DFT results

According to DFT-r2SCAN, monoclinic Al8Ti8Ta5Nb3O48 in Cm, No. 8 has a net magnetic moment μ of 0.00 μB/atom. According to DFT-r2SCAN, tetragonal LiPb2OsO6 in I4/m, No. 87 has a net magnetic moment μ of 0.00 μB/atom. At the DFT-PBEsol level, CrB-type HfAl shows a net magnetic moment μ of 0.00 μB/atom. At the OFR2 level, monoclinic MoF5 in C2/m, No. 12 (remark: in its own antiferromagnetic order) shows a net magnetic moment μ of 0.00 μB/atom.